Crystal  Symmetry  Case  Method  Result
Nb$_{3}$Se$_{2}$  I4/mmm, No. 139  (001) biaxial strain, ε = +1%  SOGGA  density of states within about 0.2 eV of the Fermi energy 0.460 states/eV per atom
Nb$_{2}$VMn$_{3}$  P4/mmm, No. 123  -  DFT-PBEsol  density of states within about 0.2 eV of the Fermi energy 0.370 states/eV per atom; Voigt–Reuss–Hill shear modulus 99.87 GPa; E$_{VRH}$ 263.7 GPa; stiffness matrix element C11 467.3 GPa; stiffness matrix element C12 125.4 GPa; stiffness matrix element C13 137.5 GPa